DFT results

Formula & Symmetry & Theory & Density of states at the Fermi energy [per eV per atom] \\
\hline
Au$_{6}$RhBa$_{12}$ & No. 148 & DFT (r2SCAN) & 0.61 \\
TiCuBi & Pmma & r2SCAN+rVV10 & 0.53 \\
CoPt4Be & P4/mmm & DFT (r2SCAN) & 0.58 \\
TaRh$_{2}$Ge & No. 63 & DFT (r2SCAN) & 0.33 \\